{"formula": "SrCu2GeS4", "sg": "Pmn21", "xc": "HSE06", "computed minimum vertical gap between the valence and conduction bands [eV]": 2.49, "computed Eg (with SOC) [eV]": 2.42, "experiment": "SrCu2GeS4 (trigonal): band gap 2.8 eV"}